r2SCAN+rVV10 run on SrSiF6 [R-3m, No. 166] finished: unit cell volume (hexagonal axes) = 274.1 Å³, number of formula units Z = 3, volume per atom = 11.42 Å³
MACE-MPA-0 (machine-learned potential) run on In3Ga5N5As3 [Pmm2, No. 25] (remark: doubtful: it relaxed to a cell whose proportions differ from the given one's by over 8%) finished: conventional cell volume = 273.8 Å³, number of formula units Z = 1, volume per atom = 17.11 Å³
PBEsol run on CsMgAgTe2 [I-4m2, No. 119] finished: volume of the conventional unit cell (Z = 2) = 320.8 Å³
r2SCAN run on Li3Sm2DyS6 [C2/m] finished: conventional cell volume = 506.4 Å³, number of atoms in the cell = 24
PBEsol run on NaTi2O4 [Fd-3m] finished: volume of the unit cell = 639.9 Å³, number of atoms in the cell = 56
rVV10 run on Ba5Nb4O15 [P-3m1] finished: conventional cell volume = 353.8 Å³, number of atoms in the cell = 24, volume per atom = 14.74 Å³
r2SCAN run on BaNiC2 [P4/mmm] finished: cell volume V = 84.84 Å³, number of atoms in the cell = 4
LDA run on SnPbSe2 [P4/mmm, No. 123] finished: volume of the unit cell (4 atoms) = 105.6 Å³, volume per atom = 26.40 Å³
vdW-DF2 run on Ta2CSn [R-3m, No. 166] finished: cell volume (hexagonal axes, Z = 3) = 205.6 Å³
r2SCAN run on RbLuSn [P4/nmm, No. 129] finished: volume of the unit cell = 237.3 Å³, number of formula units Z = 2, volume per atom = 39.55 Å³
r2SCAN+rVV10 run on Sm3Sc(HO2)(SeO4)4(OH)3·4H2O [P1, No. 1] finished: volume of the conventional unit cell (45 atoms) = 484.2 Å³, volume per atom = 10.76 Å³
r2SCAN run on AlB2P2N [P3m1, No. 156] finished: volume of the unit cell = 136.8 Å³, number of formula units Z = 2, volume per atom = 11.40 Å³
r2SCAN run on Y2InGaSe [Cm, No. 8] finished: volume of the conventional unit cell = 242.3 Å³, number of formula units Z = 2
SCAN run on Ba4Ag3Ge20 [Pm-3n, No. 223] finished: volume of the unit cell = 1271 Å³, number of atoms in the cell = 54
r2SCAN+SOC run on TaNb5N6 [P-6m2, No. 187] finished: cell volume = 127.7 Å³, number of atoms in the cell = 12, volume per atom = 10.64 Å³
MACE-MPA-0 (machine-learned potential) run on YNiGa [P-6m2] finished: cell volume V = 56.67 Å³, number of formula units Z = 1
r2SCAN+rVV10 run on CuAsSe2 [Cmc21, No. 36] finished: cell volume V (Z = 4) = 370.1 Å³
HSE12s run on Hf2RhNiCu2Al2 [P-4m2, No. 115] finished: volume of the conventional unit cell = 118.3 Å³, number of formula units Z = 1
PBE run on Na2SeO4 [Fddd, No. 70] finished: conventional cell volume (Z = 8) = 820.4 Å³
LDA run on CeRhAs [Pnma, No. 62] finished: cell volume = 226.0 Å³, number of formula units Z = 4
PBEsol run on LiSi2As3 [Imm2, No. 44] finished: unit cell volume (12 atoms) = 255.9 Å³
r2SCAN run on SmFeC2 [Amm2, No. 38] finished: unit cell volume = 104.8 Å³, number of atoms in the cell = 8
PBE run on α-Ga4GeO8 [C2/m, No. 12] finished: volume of the conventional unit cell = 295.3 Å³, number of formula units Z = 2
LDA run on AlAs [P42/mnm, No. 136] finished: volume of the unit cell = 187.8 Å³, number of atoms in the cell = 8, volume per atom = 23.47 Å³
PBEsol run on LaLuAl2O6 [Imm2, No. 44] finished: conventional cell volume = 209.3 Å³, number of atoms in the cell = 20
r2SCAN run on CuAlSiTe4 [I-4, No. 82] finished: cell volume = 416.2 Å³, number of atoms in the cell = 14, volume per atom = 29.73 Å³
r2SCAN+D3(BJ) run on Sc3AsS2Se4 [Cm] finished: unit cell volume (20 atoms) = 453.4 Å³, volume per atom = 22.67 Å³
r2SCAN run on L10 TiIr finished: conventional cell volume = 29.74 Å³, number of atoms in the cell = 2, volume per atom = 14.87 Å³
rev-vdW-DF2 run on Mn2PBr [R3m, No. 160] finished: volume of the conventional unit cell (hexagonal axes) = 232.3 Å³, number of formula units Z = 3, volume per atom = 19.36 Å³
r2SCAN+U run on Mn2VO6 [Pbcn, No. 60] finished: unit cell volume = 344.5 Å³, number of atoms in the cell = 36
rev-vdW-DF2 run on B2 NiGa finished: conventional cell volume (2 atoms) = 24.24 Å³
PBEsol run on FeB-type HfSi [Pnma] finished: unit cell volume = 133.4 Å³, number of atoms in the cell = 8, volume per atom = 16.68 Å³